DFT results

GaSnMoO₆ (space group P4₂nm) / r²SCAN+U and HSE06 (remark: signs depend on the cell's orientation) / piezoelectric strain constant d15: -2.3 pC/N / piezoelectric strain constant d31: -0.1 pC/N / piezoelectric strain constant d33: -0.3 pC/N
a-SiO₂–Ta₃Ca interface / r²SCAN with HSE06 band edges (remark: a learned potential made the glass; doubtful) / Schottky barrier Φ_p: 6.14 eV
Cd3Mg4SSe6 (space group Cm) / PET-MAD-S 1.6 (machine-learned potential) / bulk modulus B: 49 GPa
Rb (rubidium) (space group Im3̄m) / r²SCAN / reflectance at a wavelength of 450 nm: 75 % / reflectance at a wavelength of 550 nm: 83 % / reflectance at a wavelength of 633 nm: 85 % / reflectance at a wavelength of 650 nm: 85 %
ordered Mg₀.₅Zn₀.₅S₀.₅Se₀.₅ (space group R3m), under biaxial strain of +1% in the (101̄0) plane / HSE06@PBE / calculated electronic band gap: 2.86 eV
ordered AgIn₁.₅Ga₄.₅ (space group Immm) / r²SCAN / unscreened Drude plasma energy: 6.31 eV / minimum principal-axis bare plasma energy ħω_p,min: 5.54 eV / lowest-energy plasmon: 12.89 eV / localised surface plasmon Q factor (−ε_1/ε_2) for 633 nm light: 1.2 / solar absorptance of an opaque sample: 17 % / visible light transmittance of a 10 nm film: 10 %
Y₄Ni₄Bi₃Sb₅ (space group P4̄m2) / r²SCAN / reflectance at a wavelength of 450 nm: 52 % / reflectance at a wavelength of 550 nm: 49 % / reflectance at a wavelength of 633 nm: 48 % / reflectance at a wavelength of 650 nm: 50 %
CaRh₆As₄ (space group P6̄m2) / r²SCAN / formation enthalpy: -0.71 eV atom⁻¹
Ga₂B₅N₆P (space group R3m) / r²SCAN / a: 2.848 Å / unit-cell edge length c: 49.33 Å
LiN₃ (lithium azide) (space group C2/m), point defect S_{N}, 4i site at (0.38, 0, 0.26) / r²SCAN with HSE06 band edges (remark: further charges may be stable) / zero-phonon energy for hole capture at a centre of charge -1: 2.70 eV / relaxation energy E_rel (hole capture, initial charge -1): 1.17 eV / avg. phonon energy (h⁺ capture at q = -1): 69 meV / lower bound on the electron–phonon coupling strength (Huang–Rhys S) for hole capture at defect charge -1: 16.8 / classical activation energy for non-radiative capture of a hole by the defect with charge -1: 0.50 eV / peak photon energy emitted if hole capture by the -1 charge state is radiative: 1.53 eV
FePd2Cu (space group P4/mmm), -1.5% uniaxial strain along [001] / EAM (force field) / lowest Γ-point phonon frequency excluding acoustic modes (imaginary reported as negative): 104.3 cm^-1
MgPSeS₂ (space group C2/m) / r²SCAN+rVV10 / mean atomic volume: 22.1 Å³ per atom